Simulation summary

According to PBEsol+DMFT, RuCo6(10-11) surface (space group R-3, no. 148) (4.1 Å film) has a Sommerfeld parameter γ of 177.94 mJ/(mol K²). According to r2SCAN+rVV10, CsCuAmS3 (space group Cmcm, no. 63) has an energy above the convex hull of 0.0 meV atom⁻¹, an energy of cohesion of 4.20 eV atom⁻¹, an electronic density of states at the Fermi level N(E_F) of 0.41 per eV per atom, a γ_bare of 5.76 mJ/(mol K²), a mass per unit volume of 5.72 g/cc and an energy of formation including the spin-orbit interaction of -1.440 eV atom⁻¹. At the r2SCAN, harmonic, at constant volume level, Sc6Zr2N7 (space group Fm-3m, no. 225) (element: Zr) shows an isochoric heat capacity at 298 K from r2SCAN harmonic lattice dynamics of 290 J/(mol K). At the r2SCAN meta-GGA level, MgRh6Cu (space group C2/m) shows an energy above the convex hull of 47 meV atom⁻¹, an energy of cohesion of 4.88 eV atom⁻¹, an electronic density of states at the Fermi level N(E_F) of 0.88 per eV per atom, a γ_bare of 16.64 mJ/(mol K²) and a mass per unit volume of 10.7 g/cc. At the r2SCAN+rVV10 level, Sb2Se (space group P2/m) shows an energy above the convex hull of 104 meV atom⁻¹, an energy of cohesion of 2.82 eV atom⁻¹, an electronic density of states at the Fermi level N(E_F) of 0.36 per eV per atom, a γ_bare of 2.52 mJ/(mol K²), a mass per unit volume of 6.54 g/cc and an energy of formation including the spin-orbit interaction of -0.054 eV atom⁻¹. At the r2SCAN, harmonic level, TaNb2AuC2S (space group R3m) shows a r2SCAN first phonon gap ω_top/ω_bottom (no gap = 1) of 1.26, a zero-point energy (r2SCAN) of 56.7 meV atom⁻¹ and a phonon entropy at 298 K calculated with r2SCAN of 173.6 J/(mol K). At the r2SCAN meta-GGA level, ZrFeAs (space group I4/mmm, no. 139) shows an energy above the convex hull of 75 meV atom⁻¹, an energy of cohesion of 5.22 eV atom⁻¹, an electronic density of states at the Fermi level N(E_F) of 0.38 per eV per atom, a γ_bare of 2.73 mJ/(mol K²) and a mass per unit volume of 7.57 g/cc. At the r2SCAN meta-GGA level, Sr5Mg24 (space group I-43m, no. 217) shows an energy above the convex hull of 70 meV atom⁻¹, an energy of cohesion of 1.73 eV atom⁻¹, an electronic density of states at the Fermi level N(E_F) of 0.67 per eV per atom, a γ_bare of 45.5 mJ/(mol K²) and a mass per unit volume of 2.14 g/cc. At the PBEsol+DMFT level, VCoFe (space group P4/nmm, no. 129) shows a Sommerfeld parameter γ of 60.03 mJ/(mol K²). According to r2SCAN meta-GGA, Ba2Mg3Ge4 (space group C2/m, no. 12) has an energy above the convex hull of 7 meV atom⁻¹, an energy of cohesion of 3.31 eV atom⁻¹, an electronic density of states at the Fermi level N(E_F) of 0.29 per eV per atom, a γ_bare of 6.21 mJ/(mol K²) and a mass per unit volume of 4.64 g/cc. At the r2SCAN+rVV10 level, BaAu2VSe4 (space group I222, no. 23) shows a 50 K vibrational entropy of 90.4 J/(mol K), a 100 K vibrational entropy of 178.4 J/(mol K), a 200 K vibrational entropy of 294.4 J/(mol K), a 298 K vibrational entropy of 368.8 J/(mol K), a 600 K vibrational entropy of 505.6 J/(mol K) and a 1000 K vibrational entropy of 606.4 J/(mol K). According to r2SCAN+rVV10, PtS2O6F2 (space group P-3, no. 147) has a molar heat capacity at constant volume at 50 K of 54 J/(mol K), a molar heat capacity at constant volume at 100 K of 97 J/(mol K), a molar heat capacity at constant volume at 200 K of 148 J/(mol K), a molar heat capacity at constant volume at 298 K of 183 J/(mol K), a molar heat capacity at constant volume at 600 K of 236 J/(mol K) and a molar heat capacity at constant volume at 1000 K of 258 J/(mol K). According to r2SCAN meta-GGA, NbCoIr2 (space group Amm2, no. 38) has an energy above the convex hull of 10 meV atom⁻¹, an energy of cohesion of 6.83 eV atom⁻¹, an electronic density of states at the Fermi level N(E_F) of 0.41 per eV per atom, a γ_bare of 3.84 mJ/(mol K²), a mass per unit volume of 15.73 g/cc and an energy of formation including the spin-orbit interaction of -0.480 eV atom⁻¹. At the r2SCAN meta-GGA level, Nb3MoMn2 (space group P4/mmm, no. 123) shows an energy above the convex hull of 82 meV atom⁻¹, an energy of cohesion of 5.22 eV atom⁻¹, an electronic density of states at the Fermi level N(E_F) of 0.57 per eV per atom, a γ_bare of 8.04 mJ/(mol K²) and a mass per unit volume of 8.46 g/cc. At the r2SCAN meta-GGA level, Nb2GaC MAX phase (space group P63/mmc) shows a molar heat capacity at constant volume at 50 K of 16.4 J/(mol K), a molar heat capacity at constant volume at 100 K of 44.4 J/(mol K), a molar heat capacity at constant volume at 200 K of 70.4 J/(mol K), a molar heat capacity at constant volume at 298 K of 82.4 J/(mol K), a molar heat capacity at constant volume at 600 K of 94.4 J/(mol K) and a molar heat capacity at constant volume at 1000 K of 97.6 J/(mol K). According to a learned potential, harmonic, at constant volume, without any electrons' part, on a structure that the potential relaxed and DFT didn't, Na2BaO (space group P4/nmm) has a lattice specific heat C_v at 298 K (harmonic phonons, ML potential) of 95.6 J/(mol K).